Simulation summary

half-Heusler ScNiSb (space group F-43m) was studied in DFT-PBEsol, where its unit cell volume (12 atoms) equals 219.7 Å³. CrZr2HfN4 (space group #99) was studied in DFT-PBE (remark: not the ground state), where its unit-cell volume (Z = 1) equals 91.49 Å³. PtNb4Ti4 (space group #69) was studied in DFT-r2SCAN, where its unit cell volume equals 617.8 Å³ and its number of atoms in the cell equals 36. Within DFT-r2SCAN, HgSb2Te2Cl2 (space group #12) is found to have a unit cell volume (Z = 2) of 440.5 Å³. RuNb (space group #65) was studied in DFT-PBEsol, where its volume of the conventional unit cell (Z = 4) equals 123.7 Å³. Within DFT-r2SCAN, Al5NiTb3 (space group #189) is found to have a unit-cell volume (Z = 1) of 184.9 Å³. MoCa2O4 (space group #139) was studied in DFT-PBEsol, where its volume of the conventional unit cell (Z = 2) equals 178.9 Å³. Y2Hf2RuIr3 (space group I4mm) was studied in MACE-MPA-0 (machine-learned potential), where its cell volume V (Z = 2) equals 300.9 Å³. Mn5Si3-type Y5Si3 was studied in HSE06+D3, where its volume of the conventional unit cell equals 374.9 Å³, its number of formula units Z equals 2 and its volume per atom equals 23.43 Å³. TaZr2Mg (space group #65) was studied in BEEF-vdW, where its unit cell volume (8 atoms) equals 173.5 Å³. Within DFT-HSE06, Ni4Au3In2 (space group C2/m) is found to have a unit cell volume of 267.2 Å³ and a number of atoms in the cell of 18. CoSc7I12 (space group R-3) was studied in r2SCAN+U+rVV10, where its cell volume (hexagonal axes) equals 1940 Å³, its number of atoms in the cell equals 60 and its volume per atom equals 32.33 Å³.